Calculated properties

Y2Pt3Sn5 [Ibam]; DFT (r2SCAN); E_f: -0.70 eV/atom